r²SCAN predicts that Pb₆O(BO₃)₃F in Pbcm has a unit cell volume of 1320 Å³, a number of formula units Z of 4 and a volume per atom of 16.50 Å³.
r²SCAN predicts that Sr₃BaO₄ in Pm3̄m has a unit cell volume of 146.5 Å³ and a number of atoms in the cell of 8.
PBEsol gives Ta₂Ni in Fmmm a unit cell volume (Z = 4) of 181.8 Å³ and a volume per atom of 15.15 Å³.
PET-OMat-S+D3(BJ) (machine-learned potential) predicts that indium sulfide in Cmc2₁ has a unit cell volume of 473.7 Å³ and a number of atoms in the cell of 20.
PBEsol predicts that magnesium in Fm3̄m has a unit cell volume of 90.57 Å³ and a number of atoms in the cell of 4.
PBE+U predicts that Ni₂Ta₂O₇ in Ima2 has a unit cell volume of 589.6 Å³ and a number of formula units Z of 4.
SevenNet-l3i5 (machine-learned potential) gives Ru₆Al₅P in Immm a unit cell volume of 320.7 Å³ and a number of formula units Z of 2.
r2SCAN+rVV10 predicts that Rb3Pt2Hg7 in I4/mmm has a unit cell volume of 788.9 Å³, a number of atoms in the cell of 24 and a volume per atom of 32.87 Å³.
r2SCAN+U gives cesium tetrafluoromanganate(II) in Pnma a unit cell volume of 630.8 Å³, a number of atoms in the cell of 28 and a volume per atom of 22.53 Å³.
r2SCAN+rVV10 predicts that Zr2AsS in R-3m has a unit cell volume (hexagonal axes, Z = 3) of 226.8 Å³.
PBEsol predicts that ZnScAlTe₄ in I4̄ has a unit cell volume (Z = 2) of 448.3 Å³.
PBEsol predicts that Ti₆CBi₂ in I4/mmm has a unit cell volume of 294.8 Å³, a number of formula units Z of 2 and a volume per atom of 16.38 Å³.